First-principles data

We ran r²SCAN on intermetallic Sc3CoPd (space group Fmmm) and found that its magnitude of e²qQ/h at the Pd site is 150 MHz and its maximum palladium nuclear quadrupole resonance (NQR) frequency is 43.8 MHz.

We ran r²SCAN on intermetallic RuCuZnGa (space group Pmmm) and found that its magnitude of e²qQ/h at the Cu site is 26.9 MHz, its maximum copper nuclear quadrupole resonance (NQR) frequency is 13.9 MHz, its zinc electric field gradient (V_zz) is 5.38 ×10²¹ V/m², its η of the EFG at Zn is 0.17, its magnitude of e²qQ/h at the Zn site is 15.9 MHz and its maximum zinc nuclear quadrupole resonance (NQR) frequency is 4.74 MHz.

When RbTaOBr2Cl2 (space group C2) is calculated with r2SCAN+rVV10, the magnitude of e²qQ/h at the Cl site is 18.3 MHz and the maximum chlorine nuclear quadrupole resonance (NQR) frequency is 9.33 MHz.

When BaAsF5 (space group Pbcm) is calculated with r²SCAN, the magnitude of e²qQ/h at the As site is 142 MHz and the maximum arsenic nuclear quadrupole resonance (NQR) frequency is 71.0 MHz.

When Ca2Mg2In2N (calcium magnesium indium nitride) (space group I4_1/amd) is calculated with r²SCAN, the magnitude of e²qQ/h at the Mg site is 12.4 MHz, the maximum magnesium nuclear quadrupole resonance (NQR) frequency is 3.71 MHz, the indium electric field gradient (V_zz) is -5.66 ×10²¹ V/m², the η of the EFG at In is 0.01, the magnitude of e²qQ/h at the In site is 106 MHz and the maximum indium nuclear quadrupole resonance (NQR) frequency is 17.6 MHz.

We ran r²SCAN on intermetallic MoNi6Ga (space group P4/mmm) and found that its magnitude of e²qQ/h at the Ga site is 1.98 MHz and its maximum gallium nuclear quadrupole resonance (NQR) frequency is 0.992 MHz.

When SrIn (space group Cmcm) is calculated with r²SCAN, the magnitude of e²qQ/h at the In site is 202 MHz and the maximum indium nuclear quadrupole resonance (NQR) frequency is 33.4 MHz.

We ran r²SCAN on LaEuPd4P4 (lanthanum europium palladium phosphide) (space group P4/mmm) and found that its magnitude of e²qQ/h at the Eu site is 61.2 MHz and its maximum europium nuclear quadrupole resonance (NQR) frequency is 18.3 MHz.